CoMn2Po3 (space group P63/mcm)
functional: r2SCAN
shear modulus: 19 GPa
Young's modulus: 52 GPa

Pt9IrFe2 (space group P4/mmm)
functional: r2SCAN
shear modulus: 91.5 GPa
Young's modulus: 246 GPa
Poisson ratio: 0.34
density: 19.3 g/cm³
hydrostatic bulk modulus: 262 GPa
universal anisotropy index: 0.28

AlGa3Ag4Te8 (space group P-4)
functional: r2SCAN+rVV10
shear modulus: 17 GPa
Young's modulus: 46 GPa

AlCsO2 (space group Fd-3m)
functional: r2SCAN
shear modulus: 52.9 GPa
Young's modulus: 135 GPa
Poisson ratio: 0.28
density: 4.75 g/cm³
hydrostatic bulk modulus: 102 GPa
universal anisotropy index: 1.8

bonaccordite (Ni2FeO5B)
functional: r2SCAN+U
shear modulus: 83 GPa
Young's modulus: 218 GPa

MgBa2P2 (space group Ibam)
functional: r2SCAN+rVV10
shear modulus: 19.8 GPa
Young's modulus: 51.8 GPa
Poisson ratio: 0.31
density: 4.04 g/cm³
hydrostatic bulk modulus: 45.1 GPa
universal anisotropy index: 0.46

VTiLa2N5 (space group Cmc21)
functional: r2SCAN
shear modulus: 63.2 GPa
Young's modulus: 165 GPa
Poisson ratio: 0.31
density: 6.04 g/cm³
hydrostatic bulk modulus: 139 GPa
universal anisotropy index: 0.79

Ce2AlGe6 (space group C2/m)
functional: r2SCAN
shear modulus: 46.9 GPa
Young's modulus: 116 GPa
Poisson ratio: 0.24
density: 6.41 g/cm³
hydrostatic bulk modulus: 73.3 GPa
universal anisotropy index: 0.22

antiperovskite BiMg3N
functional: r2SCAN
shear modulus: 61.8 GPa
Young's modulus: 148 GPa
Poisson ratio: 0.20
density: 5.79 g/cm³
hydrostatic bulk modulus: 80.8 GPa
universal anisotropy index: 0.24

Ga6PdLa (space group P4/mmm)
functional: r2SCAN
shear modulus: 29.8 GPa
Young's modulus: 80.2 GPa
Poisson ratio: 0.35
density: 7.25 g/cm³
hydrostatic bulk modulus: 86.6 GPa
universal anisotropy index: 0.19

Rh4SiP (space group R-3m)
functional: r2SCAN
shear modulus: 71.7 GPa
Young's modulus: 195 GPa
Poisson ratio: 0.36
density: 9.20 g/cm³
hydrostatic bulk modulus: 235 GPa
universal anisotropy index: 3.3

Ni6AuZn2 (space group C2/m)
functional: r2SCAN
shear modulus: 65.6 GPa
Young's modulus: 176 GPa
Poisson ratio: 0.34
density: 10.6 g/cm³
hydrostatic bulk modulus: 182 GPa
universal anisotropy index: 1.2

CaGa2N2 (space group P63/mmc)
functional: r2SCAN
shear modulus: 103 GPa
Young's modulus: 246 GPa

Ga5CuRh6 (space group Cmmm)
functional: r2SCAN
shear modulus: 89 GPa
Young's modulus: 234 GPa

LiN2H8B (space group Cc)
functional: r2SCAN+rVV10
shear modulus: 7.1 GPa
Young's modulus: 18.8 GPa
Poisson ratio: 0.31
density: 0.96 g/cm³
hydrostatic bulk modulus: 16.8 GPa
universal anisotropy index: 0.69

BiKSe2 (space group C2/c)
functional: r2SCAN+rVV10
shear modulus: 11 GPa
Young's modulus: 28 GPa

MoGa2ScO6 (space group C2/c)
functional: r2SCAN+U
shear modulus: 66.4 GPa
Young's modulus: 176 GPa
Poisson ratio: 0.33
density: 5.27 g/cm³
hydrostatic bulk modulus: 169 GPa
universal anisotropy index: 0.21

α-CdSO4 (space group Pmn21)
functional: r2SCAN
shear modulus: 29.2 GPa
Young's modulus: 76.7 GPa
Poisson ratio: 0.31
density: 4.71 g/cm³
hydrostatic bulk modulus: 62.9 GPa
universal anisotropy index: 0.63
expt.: density = 4.69 g/cm³ (rhombic)

Ga2BaAs2O7 (space group Pnma)
functional: r2SCAN
shear modulus: 18 GPa
Young's modulus: 45 GPa

Mn2Hf (space group P63/mmc)
functional: r2SCAN
shear modulus: 84.6 GPa
Young's modulus: 191 GPa
Poisson ratio: 0.13
density: 10.1 g/cm³
hydrostatic bulk modulus: 85.2 GPa
universal anisotropy index: 0.01

Mg2SrBa3Si4O14 (space group Cm)
functional: r2SCAN
shear modulus: 44.6 GPa
Young's modulus: 115 GPa
Poisson ratio: 0.29
density: 4.12 g/cm³
hydrostatic bulk modulus: 90.9 GPa
universal anisotropy index: 0.05

Ti2B (space group I4/mcm)
functional: r2SCAN
shear modulus: 99 GPa
Young's modulus: 249 GPa

Pd6FeCr (space group P4/mmm)
functional: r2SCAN
shear modulus: 62.5 GPa
Young's modulus: 167 GPa
Poisson ratio: 0.34
density: 10.6 g/cm³
hydrostatic bulk modulus: 173 GPa
universal anisotropy index: 1.3

MgCa2Ba2 (space group I4/mmm)
functional: r2SCAN
shear modulus: 9.0 GPa
Young's modulus: 22.5 GPa
Poisson ratio: 0.25
density: 2.66 g/cm³
hydrostatic bulk modulus: 14.7 GPa
universal anisotropy index: 2.2